crystal & space group & method & result \\
\hline
NaNbS6 & Cc, monoclinic & r²SCAN & cell volume V (32 atoms) 693.4 Å³ \\
Rh2O3(II)-type aluminum(III) oxide & - & r²SCAN & cell volume V 166.2 Å³; number of formula units Z 4; volume per atom 8.310 Å³ \\